| Compound | Symmetry | Method | Result |
|---|---|---|---|
| C34H28S2 | P-1 | r2SCAN+rVV10 | unit cell volume 611.8 Å³; number of formula units Z 1 |
| Mg6S5Se | P-3m1 | MACE-MPA-0 (machine-learned potential) | unit cell volume (12 atoms) 218.7 Å³ |
| ZrSnS2Se2 | Cm | rVV10 | unit cell volume (Z = 2) 306.3 Å³ |
| InAlAs2 | P3m1 | GFN1-xTB (tight binding) | unit cell volume 292.7 Å³; number of formula units Z 3 |
| KUCuS3 | Cmcm | DFT (LDA) | unit cell volume (24 atoms) 517.9 Å³; volume per atom 21.58 Å³ |
| La2Ni2Sn | P4/mbm | PET-OMat-S (machine-learned potential) | unit-cell volume 225.2 Å³; number of atoms in the cell 10 |
| TaNb3As2P2 | Cm | DFT-r2SCAN | cell volume 267.4 Å³; number of formula units Z 2 |
| AgAuBr4 | C2/c | r2SCAN+rVV10 | cell volume V 664.8 Å³; number of atoms in the cell 24 |
| W2B | Fddd | DFT-r2SCAN | unit cell volume 589.0 Å³; number of formula units Z 16 |
| Hf4Se3S5 | Cm | r2SCAN+rVV10 | volume of the conventional unit cell 566.1 Å³; number of formula units Z 2; volume per atom 23.59 Å³ |
| RaSrBiSbO6 | F-43m | DFT-HSE06 | unit cell volume 626.2 Å³; number of atoms in the cell 40 |
| Hg3S2Se | Cm | r2SCAN+D3(BJ)-ATM | unit-cell volume 644.2 Å³; number of formula units Z 4; volume per atom 26.84 Å³ |
| RhPt2Ge2 | P-3m1 | r2SCAN+SOC | cell volume (5 atoms) 82.74 Å³ |
| CsBiO2 | R-3m | PBE+D3(BJ) | conventional cell volume (hexagonal axes) 246.2 Å³; number of formula units Z 3 |
| Mg13GeO12 | R-3m | DFT-r2SCAN | cell volume V (hexagonal axes, 78 atoms) 774.5 Å³ |
| PtAl | R-3m | DFT-PBE | volume of the unit cell (hexagonal axes) 91.27 Å³; number of atoms in the cell 6 |
| CdHg2Zn3Te6 | P31m | Stillinger-Weber (force field) | conventional cell volume 371.1 Å³; number of atoms in the cell 12 |
| PdS2 | I41/amd | SevenNet-l3i5 (machine-learned potential) | unit cell volume (Z = 4) 261.2 Å³ |
| RuIr2Zn9 | P-3m1 | DFT-r2SCAN | unit-cell volume 163.2 Å³; number of formula units Z 1 |
| SiPd | F-43m | PET-OMAD-S (machine-learned potential) | volume of the unit cell (8 atoms) 156.0 Å³; volume per atom 19.50 Å³ |
| ordered Sn0.2Ge0.7Si0.1 | Imm2 | DFT-HSE06 | cell volume V (20 atoms) 497.0 Å³ |
| δ-WN | P-6m2 | DFT-PBEsol | cell volume V (2 atoms) 20.20 Å³ |
| MgZnGeSeBrCl3 | P3m1 | DFT-r2SCAN | unit cell volume (Z = 1) 202.9 Å³ |
| ordered MgIn0.75Ga0.25 | P4/mmm | DFT-r2SCAN | unit cell volume (8 atoms) 173.6 Å³ |